crystal	space group	method	modulus of elasticity in shear [GPa]	Young's modulus [GPa]	Poisson ratio (ν)	theoretical density [g/cc]	modulus of hydrostatic compression [GPa]	universal elastic anisotropy (AU)
SrCu2SeS	Cmcm, No. 63	DFT-r2SCAN	31.1	81.3	0.31	5.58	69.4	0.88
LaMg6In2	P4/mmm, No. 123	DFT-r2SCAN	26.9	67.4	0.25	3.80	45.4	0.92